Computed values

At the r²SCAN level, YCo2Al9 (space group P6/mmm) shows a plasma frequency of 2.90 eV, a rms Fermi velocity of 3.94 ×10⁵ m/s, a resistivity times mean free path of 25.5 ×10⁻¹⁶ Ω m², a lowest plasma frequency of 2.73 eV, a highest plasma frequency of 2.99 eV and a resistivity times mean free path along best axis of 24.1 ×10⁻¹⁶ Ω m².
At the r²SCAN+U level, MnRhTaO6 (space group P42nm, no. 102) shows a bulk over shear modulus of 2.40, a longitudinal sound speed of 7.09 km/s, a transverse sound speed of 3.67 km/s, a mean sound speed of 4.10 km/s, a Debye temperature of 557 K and a minimum lattice thermal conductivity of 1.7 W/(m K).